Q: What does HSE06 give for KBaInWO6 (F-43m)?
A: The theoretical energy band gap is 4.6 eV.

Task: estimate the HSE06 with spin-orbit coupling result for Ge2SeS (P2_1/m).
Answer: ΔEg (smallest vertical gap minus band gap, HSE06 with SOC) 0.03 eV and HSE06 energy gap without minus with spin-orbit interaction 0.01 eV

Task: estimate the r2SCAN result for the (111) surface of baddeleyite-type NbON (P21/c).
Answer: γ_surf 1.4 J m⁻²

Task: estimate the HSE06 result for In5P2As2Sb (Cm).
Answer: theoretical Eg (direct) 0.445 eV

Task: estimate the r2SCAN+rVV10 result for Sr3Ge2P4 (P2_1/c).
Answer: bulk modulus B 55 GPa

Task: estimate the r2SCAN+rVV10 with HSE06 band edges result for Be vacancy in ZnBeTe2 (Pmn21) (in the growth that favours it most) (remark: further charges may be stable).
Answer: formation energy in the -1 charge state with the Fermi level at the valence band maximum 1.88 eV and formation energy in the -2 charge state with the Fermi level at the valence band maximum 2.29 eV

Task: estimate the r2SCAN with HSE06 band edges result for a chromium substitutional on germanium in Sr7GeN6 (Pbcn) (remark: further charges may be stable).
Answer: emission bandwidth at 300 K for hole capture by a center of charge +1 0.41 eV

Q: What does r2SCAN give for Y3Si7 (Cmmm)?
A: The E_form is -0.4 eV atom⁻¹.